Computed values

At the r2SCAN level, MnPd3Ga2 (P2/m) shows a d_NN(Pd–Ga) of 2.57 Å and a d_NN(Mn–Pd) of 2.68 Å.
According to r2SCAN+rVV10, trigonal Rb2S3SeY2 (P3m1) has a d_NN(Y–S) of 2.77 Å, a d_NN(Y–Se) of 2.86 Å and a d_NN(Rb–S) of 3.30 Å.
According to r2SCAN, ZnHf6N3 (P21/m) has a d_NN(Hf–N) of 2.16 Å and a d_NN(Zn–Hf) of 2.67 Å.
According to r2SCAN, trigonal MoW2 (P-3m1) has a d_NN(W–Mo) of 2.74 Å.
At the r2SCAN level, monoclinic B2BaLaO6 (C2/c) shows a d_NN(B–O) of 1.36 Å, a d_NN(La–O) of 2.42 Å and a d_NN(Ba–O) of 2.72 Å.
At the r2SCAN level, rhombohedral Pr2Zn17 (R-3m) shows a Zn–Zn nearest-neighbor distance of 2.56 Å and a d_NN(Pr–Zn) of 3.12 Å.
At the r2SCAN+rVV10 level, monoclinic CrSe4Ti (P2/m) shows a d_NN(Cr–Se) of 2.50 Å and a d_NN(Ti–Se) of 2.52 Å.
At the r2SCAN+rVV10 level, monoclinic Ta2Te6V (C2/m) shows a d_NN(Ta–Te) of 2.66 Å and a d_NN(V–Te) of 2.77 Å.